{"compound": "SrCa5Sb4", "space_group": "C2/m", "method": "r2SCAN+rVV10 shifted to the HSE06 gap", "calculated optical absorption onset relative to Eg [eV]": 0.61, "threshold energy for direct absorption of 10 per micrometer [eV]": 2.26, "589 nm absorption coefficient due to k-conserving transitions [per μm]": 7.4, "ideal PCE at 0.5 μm absorber thickness (direct transitions only) [%]": 17.0}